First-principles data

## Ni2CoSb (P4/mmm, no. 123), substitutional tin impurity at the antimony site (Sn(Sb)), with 25% tin
optB88-vdW results
density of states within about 0.4 eV of the Fermi level: 0.999 states/eV per atom

## Ta3WO6 (R3), V substituting for Ta (site 3 of 3), 1 in 12
PBEsol results
remark: doubtful: the cells may differ in a second way, such as a distortion that only some of them made, so their differences needn't come from the stated change
density of states within about 0.4 eV of the Fermi level: 0.496 states/eV per atom

## Ti6C5S (C2/m)
PBEsol results
density of states within about 0.4 eV of the Fermi level: 0.301 states/eV per atom

## Hg3PbTe4 (Amm2, no. 38), ordered, space group Amm2
HSE06 results
density of states within about 0.4 eV of the Fermi level: 0.170 states/eV per atom

## Cu10AgAu (C2/m)
N12 results
density of states within about 0.4 eV of the Fermi level: 0.288 states/eV per atom
energy of mixing from Cu5Au and Cu5Ag in the Cmmm structure: -0.747 meV/atom

## Au3Co2NiO6 (C2/m)
r²SCAN+rVV10 results
remark: not the ground state
density of states within about 0.4 eV of the Fermi level: 0.350 states/eV per atom
spin polarisation near the Fermi level: 34.61 %
largest spin moment on one atom: 1.413 μB

## Ir8Li3HgGe4 (I4/mmm)
mBEEF results
remark: doubtful
density of states within about 0.4 eV of the Fermi level: 0.244 states/eV per atom

## NiRh3Ru4 (P-6m2, no. 187)
PBEsol results
density of states within about 0.4 eV of the Fermi level: 1.181 states/eV per atom

## Mg8LaSb6 (R-3), As substituting for Sb, 1 in 12
PBEsol results
density of states within about 0.4 eV of the Fermi level: 0.221 states/eV per atom

## NbNiPt (C2/c)
HSE06 results
density of states within about 0.4 eV of the Fermi level: 0.522 states/eV per atom
shear modulus (Hill average): 86.30 GPa
Young's modulus (Hill average): 231.2 GPa
highest zone-centre vibration of the computed cell: 275.3 cm⁻¹
Poisson's ratio (Hill average): 0.340
longitudinal speed of sound in a polycrystal: 5.143 km/s

## Y5LaSb6 (C2/m, no. 12), shear strain of +4.5% between the [100] and [010] directions
AM05 results
density of states within about 0.4 eV of the Fermi level: 0.175 states/eV per atom

## Pd7Fe (Fm-3m, no. 225)
HSE12s results
density of states within about 0.4 eV of the Fermi level: 0.464 states/eV per atom
spin polarisation near the Fermi level: -61.58 %
largest spin moment on one atom: 4.026 μB

## YbNi4P2 (P42/mnm)
r2SCAN results
remark: doubtful
density of states within about 0.4 eV of the Fermi level: 1.734 states/eV per atom

## magnesium germanide (Mg2Ge) (Pnma, no. 62)
LAK results
density of states within about 0.4 eV of the Fermi level: 0.159 states/eV per atom
energy relative to the Fm-3m structure: 96.69 meV/atom

## Au4Sr2Ge3As (C222, no. 21), substitutional lead impurity at the germanium site (Pb(Ge)) (4-fold site), 1 out of 9
r²SCAN+rVV10+SOC results
density of states within about 0.4 eV of the Fermi level: 0.358 states/eV per atom

## CuCo4 (I4/mmm, no. 139)
HSE06 results
remark: doubtful: the cells may be in different spin or electronic states, so their differences needn't come from the stated change
density of states within about 0.4 eV of the Fermi level: 0.431 states/eV per atom
spin polarisation near the Fermi level: -53.14 %
largest spin moment on one atom: 1.987 μB

## BiInMg2 (Pmmn, no. 59)
WC results
remark: doubtful
density of states within about 0.4 eV of the Fermi level: 0.434 states/eV per atom

## Pt3Au (P4/mmm), In substituting for Au, 25% In
PBEsol results
remark: doubtful
density of states within about 0.4 eV of the Fermi level: 1.101 states/eV per atom

## TaAsSe (Immm)
LDA results
density of states within about 0.4 eV of the Fermi level: 0.532 states/eV per atom

## Pd2B (Pnnm, no. 58), substitutional molybdenum impurity at the palladium site (Mo(Pd)), 1 out of 16
PBEsol results
density of states within about 0.4 eV of the Fermi level: 0.358 states/eV per atom

## Pb4Zr3HfMg8 (I4/mmm, no. 139)
HSE06 results
density of states within about 0.4 eV of the Fermi level: 0.383 states/eV per atom
energy of mixing from Mg2HfPb and Mg2ZrPb in the P4/mmm structure: -0.693 meV/atom

## Ni4TiMg (F-43m, no. 216), neutral nickel on the titanium site (Ni(Ti)), supercell of 24 atoms
LDA results
density of states within about 0.4 eV of the Fermi level: 1.013 states/eV per atom

## Pd3NiRu4P4 (P-43m, no. 215)
HSE06 results
remark: doubtful
density of states within about 0.4 eV of the Fermi level: 0.384 states/eV per atom

## ordered IrGa0.75Al0.25 (P4/mmm, no. 123)
HSE03 results
density of states within about 0.4 eV of the Fermi level: 0.250 states/eV per atom

## NbWS3Se, Sb substituting for Se in a sheet, 1 in 6
r²SCAN-L results
density of states within about 0.4 eV of the Fermi level: 0.444 states/eV per atom

## MnCuIn2S4 (I-42m, no. 121), substitutional zinc impurity at the indium site (Zn(In)), 1 out of 8
rMS-RPBEl results
remark: doubtful: the cells may differ in a second way, such as a distortion that only some of them made, so their differences needn't come from the stated change
density of states within about 0.4 eV of the Fermi level: 0.217 states/eV per atom
spin polarisation near the Fermi level: -30.24 %
net spin moment of the cell: 19.27 μB

## LaAg6Al6 (C2/m)
r²SCAN+SOC results
density of states within about 0.4 eV of the Fermi level: 0.299 states/eV per atom

## GaCoFeGe (P4/nmm, no. 129), superlattice with a 1 + 1 repeat
LDA results
density of states within about 0.4 eV of the Fermi level: 0.614 states/eV per atom

## copper germanium sulfide (Cu2GeS3) (Cm, no. 8), ordered, space group Cm
AM05 results
density of states within about 0.4 eV of the Fermi level: 0.364 states/eV per atom

## IrRh2Pt12 (I4/m), at 20 GPa
OFR2 results
density of states within about 0.4 eV of the Fermi level: 1.409 states/eV per atom

## NiPt6Mg5 (Immm, no. 71), neutral nickel on the magnesium site (Ni(Mg)) (site 1 of 3), supercell of 36 atoms
r²SCAN+rVV10 results
remark: doubtful: the cells may be in different spin or electronic states, so their differences needn't come from the stated change
density of states within about 0.4 eV of the Fermi level: 0.438 states/eV per atom

## ordered TiBr0.5I2.5 (Amm2, no. 38), substitutional chlorine impurity at the iodine site (Cl(I)) (site 3 of 3), 1 out of 20
rVV10 results
density of states within about 0.4 eV of the Fermi level: 0.818 states/eV per atom
net spin moment of the cell: 0.068 μB
largest spin moment on one atom: 0.017 μB